Simulation summary

[r2SCAN+rVV10] Hg3Te2Se (Imm2, #44): unit cell volume (12 atoms) = 392.9 Å³
[SevenNet-l3i5 (machine-learned potential)] Hf4Zr (I4/m, #87): unit cell volume (10 atoms) = 226.9 Å³
[DFT-PBEsol] Zn4P2BrCl (I-4, #82): unit-cell volume = 355.5 Å³, number of formula units Z = 2
[GFN1-xTB (tight binding)] Ti4CN3 (C2/m, #12): volume of the conventional unit cell (16 atoms) = 149.7 Å³
[r2SCAN+rVV10] CdTeMoO6 (P21212): volume of the conventional unit cell = 248.9 Å³, number of atoms in the cell = 18, volume per atom = 13.83 Å³
[DFT-PBEsol] Y2CoGa3 (Cm): volume of the conventional unit cell = 221.6 Å³, number of formula units Z = 2
[SevenNet-l3i5 (machine-learned potential)] stannite Cu2CdSnSe4 (I-42m): cell volume = 406.0 Å³, number of atoms in the cell = 16
[DFT-r2SCAN] Ni2CuSi (Fm-3m, #225): conventional cell volume = 171.7 Å³, number of atoms in the cell = 16
[DFT-PBEsol] VCr3 (Fm-3m, #225): conventional cell volume (16 atoms) = 184.1 Å³
[DFT-r2SCAN] Sc2InGa2 (P4/mbm, #127): volume of the unit cell (Z = 2) = 198.2 Å³
[r2SCAN+D3(BJ)] NbV2Si (Ama2, #40): unit cell volume (16 atoms) = 221.4 Å³
[DFT-HSE06] BaGe2O5 (Pbam, #55): cell volume (Z = 4) = 401.9 Å³
[MACE-MPA-0 (machine-learned potential)] PaC2 (I4/mmm, #139): unit cell volume = 79.27 Å³, number of formula units Z = 2
[PET-OMat-S (machine-learned potential)] Ba3Ag3Cd2GaGe6 (F222, #22): unit cell volume (Z = 4) = 1458 Å³
[DFT-PBEsol] Sr2SiGeS6 (Fm-3m): unit-cell volume = 827.1 Å³, number of formula units Z = 4
[DFT-r2SCAN] D019 YAl3 (P63/mmc): volume of the unit cell = 157.0 Å³, number of formula units Z = 2, volume per atom = 19.63 Å³
[r2SCAN+rVV10] Li4Pm2TlIn (P4/mmm, #123): cell volume = 165.0 Å³, number of atoms in the cell = 8, volume per atom = 20.62 Å³
[MS2] AlN (Fm-3m, #225): unit cell volume = 66.16 Å³, number of atoms in the cell = 8
[r2SCAN+D3(BJ)] YCuSTe (R-3m): unit cell volume (hexagonal axes) = 557.4 Å³, number of formula units Z = 6, volume per atom = 23.23 Å³
[r2SCAN+rVV10] RbSrHgBr5 (C2/c, #15): unit cell volume (Z = 4) = 1210 Å³
[DFT-r2SCAN] PbBi2RuO8 (P2/m, #10): volume of the conventional unit cell = 173.0 Å³, number of atoms in the cell = 12, volume per atom = 14.42 Å³
[DFT-r2SCAN] CaLaCu4 (Imm2, #44): unit cell volume (Z = 2) = 228.8 Å³, volume per atom = 19.07 Å³
[DFT (LDA)] BaZrO3 (R-3c, #167): unit cell volume (hexagonal axes) = 429.8 Å³, number of formula units Z = 6
[PBE+U] EuIr2As2 (P3_221, #154): cell volume (Z = 3) = 315.3 Å³
[DFT-PBEsol] LiBaSb (P6_3/mmc, #194): cell volume (6 atoms) = 184.4 Å³
[DFT (LDA)] VNi3 (P6_3/mmc, #194): unit cell volume = 83.54 Å³, number of formula units Z = 2
[DFT-r2SCAN] Cs7FeO2 (P3, #143): unit cell volume (Z = 2) = 1661 Å³
[DFT (LDA)] LaScIn4 (P6/mmm, #191): unit cell volume (Z = 1) = 143.6 Å³, volume per atom = 23.93 Å³
[AM05] InGa2AlAs4 (R3m, #160): cell volume (hexagonal axes, 24 atoms) = 581.4 Å³
[optB86b-vdW] Sn4Sb2Te (R-3m, #166): unit-cell volume (hexagonal axes) = 636.9 Å³, number of atoms in the cell = 21
[r2SCAN+D3] β-NaBH4 (P4_2/nmc, #137): unit-cell volume = 103.2 Å³, number of formula units Z = 2
[r2SCAN+U] Ni2Zr7O16 (I4_1/amd, #141): volume of the unit cell (100 atoms) = 1081 Å³